First-principles data

Calculations on Cr3Si-type Nb3Pt with r²SCAN yield a conventional cell volume (8 atoms) of 138.0 Å³.